DFT results

FeOs₂RuAl₈ in Pm | DFT (r2SCAN) | cell volume V (12 atoms): 165.2 Å³
VNiP in Pnma | DFT (r2SCAN) | cell volume V (Z = 4): 139.9 Å³ | volume per atom: 11.66 Å³
Al₂BiPTe₄ in P2/m | DFT (LDA) | cell volume V (Z = 1): 206.2 Å³ | volume per atom: 25.77 Å³
Be₄Ti₃O₈ in C2/m | DFT-PBE | cell volume V (Z = 2): 270.3 Å³ | volume per atom: 9.010 Å³
ZrCu₄Si₂ in P4₂/mnm | DFT (r2SCAN) | cell volume V (14 atoms): 187.9 Å³ | volume per atom: 13.42 Å³
RbGaSe₂ in C2/c | r2SCAN+rVV10 | cell volume V (16 atoms): 493.9 Å³
Ag₃Ge₂ in C2/m | DFT (r2SCAN) | cell volume V (Z = 8): 812.4 Å³ | volume per atom: 20.31 Å³
K2CuVCl6 in C2 | r2SCAN+U+rVV10 | cell volume V: 465.4 Å³ | number of formula units Z: 2 | volume per atom: 23.27 Å³
Ge5Te2 in P-3m1 | r2SCAN+rVV10 | cell volume V: 183.5 Å³ | number of formula units Z: 1
Mo4Ni3 in P6/mmm | EAM (force field) | cell volume V: 99.15 Å³ | number of formula units Z: 1
V₂CrCu in P4/mmm | HISS | cell volume V (Z = 1): 48.36 Å³
InBC in P6₃/mmc | DFT-PBE | cell volume V: 76.05 Å³ | number of formula units Z: 2 | volume per atom: 12.67 Å³
B1 NaF | rev-vdW-DF2 | cell volume V (Z = 4): 100.6 Å³ | volume per atom: 12.57 Å³
TiCu₂Al in Fm-3m | DFT (LDA) | cell volume V: 204.3 Å³ | number of atoms in the cell: 16 | volume per atom: 12.77 Å³
Y(HCO₂)₃ in R3m | DFT (r2SCAN) | cell volume V (hexagonal axes, Z = 3): 368.5 Å³
ZrAl in Fm-3m | DFT (r2SCAN) | cell volume V: 172.5 Å³ | number of atoms in the cell: 8
Ga2Al2NP3 in C2 | GFN1-xTB (tight binding) | cell volume V (Z = 2): 309.2 Å³
rutile MgF₂ | DFT (LDA) | cell volume V: 64.27 Å³ | number of formula units Z: 2
Fe₆CoPd in Amm2 | PET-OMat-S (machine-learned potential) | cell volume V: 196.0 Å³ | number of atoms in the cell: 16 | volume per atom: 12.25 Å³
Fe2PtPd in P4/mmm | DFT-PBE | cell volume V: 55.66 Å³ | number of atoms in the cell: 4
LiBiBr₆ in R-3 | r2SCAN+rVV10 | cell volume V (hexagonal axes, Z = 3): 694.8 Å³
TlInTe₂ in R3m | r2SCAN+rVV10 | cell volume V (hexagonal axes, 12 atoms): 445.7 Å³
Sn4HgSe2Te3 in R3m | DFT-PBEsol | cell volume V (hexagonal axes): 848.2 Å³ | number of atoms in the cell: 30
In2GaP2As in Imm2 | DFT (LDA) | cell volume V (12 atoms): 285.8 Å³
Se in Pbam | DFT (LDA) | cell volume V: 89.67 Å³ | number of atoms in the cell: 4
rutile CrO2 in P42/mnm | DFT (r2SCAN) | cell volume V (6 atoms): 56.58 Å³
NiPd₅ in P-6m2 | DFT (r2SCAN) | cell volume V (Z = 1): 86.64 Å³ | volume per atom: 14.44 Å³
β-quartz GeO₂ | DFT (r2SCAN) | cell volume V: 147.8 Å³ | number of atoms in the cell: 9
Rb2SrSn2S4 in C2/m | MACE-MPA-0 (machine-learned potential) | cell volume V (18 atoms): 568.0 Å³
In₃PAs₂ in Imm2 | PBEsol+D3(BJ) | cell volume V (Z = 2): 323.2 Å³ | volume per atom: 26.93 Å³
PaSe₂Cl in P2₁/m | optB86b-vdW | cell volume V: 202.3 Å³ | number of formula units Z: 2
Zr₅CP₃ in P6₃/mcm | DFT (r2SCAN) | cell volume V (18 atoms): 294.1 Å³